Simulation summary

1. GeH3SBr3 [Pc]: r²SCAN+rVV10 energy separation between the two highest valence bands 1.39 eV
2. hexagonal SnMn₃Nb₂ [P6₃/mmc]: DFT (r2SCAN) ΔE_f -0.08 eV per atom
3. trigonal RuFeSrO₆ [P312], (11-22)-oriented surface, top layer O, then 2 O: r²SCAN+U outward displacement of the outermost O atoms relative to the slab centre -0.18 Å
4. rhombohedral AuKBr₂ [R-3m]: r²SCAN+rVV10 m_e* 0.55 m₀
5. tetragonal In₂CuZr [P4/mmm]: DFT (PBEsol) bulk elastic modulus 106 GPa
6. tetragonal AgY₂Si₂ [P4/mbm]: DFT (r2SCAN) yttrium 4d density of states at the Fermi energy per eV per yttrium atom 0.79, silver 4d density of states at the Fermi energy per eV per silver atom 0.091, silicon 3p density of states at the Fermi energy per eV per silicon atom 0.23
7. oP10-iron tetraboride: r²SCAN+DMFT at 600 K with a fixed double counting share of the density of states projected onto magnetic ions at the poorer gap edge in dynamical mean-field theory (0 if there is no gap or a wide band sets it) 0.00 %
8. FeCo4Ga [C2/m]: DFT (r2SCAN) density 8.71 g/cc, ΔE vs. competing phases 57 meV/atom, cohesive energy E_c 4.52 eV per atom, N(E_F) 0.68 per eV per atom
9. tetragonal Co₆TaMg [P4/mmm]: BLYP average volume per atom 12.7 Å3/atom
10. tetragonal Al₂AgLiSe₄ [I-4]: DFT (r2SCAN) energy separation between the two highest valence bands 0.12 eV
11. triclinic Ag₉BS₆ [P1]: r²SCAN+SOC (remark: The undoped crystal's own electrons and holes change the coefficient by 10 μV/K or more up to 10¹⁸ per cm³ at 600 K and up to 10¹⁹ at 900 K, and the second set's often at heavier doping and lower temperature too. Those values, of which some even have their sign reversed, hang on the gap, and on giving electrons and holes the same relaxation time. r2SCAN usually makes a gap too narrow. HSE06 gives these bands a gap of 1.17 eV) largest principal value of the undoped σ/τ tensor at 600 K 0.019 ×10¹⁸ per Ω m s, largest principal value of the undoped σ/τ tensor at 900 K 0.26 ×10¹⁸ per Ω m s, undoped electrical conductivity over relaxation time along the second principal axis at 600 K 0.016 ×10¹⁸ per Ω m s, undoped electrical conductivity over relaxation time along the second principal axis at 900 K 0.22 ×10¹⁸ per Ω m s, smallest eigenvalue of the σ/τ tensor at zero doping and 600 K 0.014 ×10¹⁸ per Ω m s, smallest eigenvalue of the σ/τ tensor at zero doping and 900 K 0.20 ×10¹⁸ per Ω m s
12. Y2RhIrZn [Imm2]: DFT (r2SCAN) rigidity modulus 39.8 GPa, Young's modulus (Y) 108 GPa, Poisson ratio (ν) 0.35, density 9.01 g/cc, incompressibility K 121 GPa, universal anisotropy index (5G_V/G_R + K_V/K_R − 6) 0.70
13. CuAl(11-2) (C2/m) grown on HfSiO₄(101) (I4₁/amd): r²SCAN+rVV10 shortest film–substrate distance 1.80 Å, interface dipole (ID) 1.86 eV
14. orthorhombic MoTa₂ [Fmmm]: PET-OMat-S (machine-learned potential) min. optical phonon freq. at Γ (imag. as negative) 92.44 cm⁻¹
15. triclinic C₃₄H₂₆ [P-1]: r²SCAN+rVV10 ΔE_f 0.02 eV per atom
16. tetragonal EuLi₄N₂ [I4₁/amd]: DFT (r2SCAN) ΔE_f -0.59 eV per atom